| formula | space group | method | principal EFG component Vzz at the Ga site [×10²¹ V/m²] | Ga quadrupolar asymmetry parameter ηQ | unsigned quadrupole coupling constant (QCC) of Ga [MHz] | highest-frequency Ga NQR line [MHz] | principal EFG component Vzz at the Al site [×10²¹ V/m²] | Al quadrupolar asymmetry parameter ηQ |
|---|---|---|---|---|---|---|---|---|
| Ti2Ni2Rh2GaAl | P-4m2 | r²SCAN | 1.75 | 0.00 | 7.23 | 3.61 | 0.27 | 0.00 |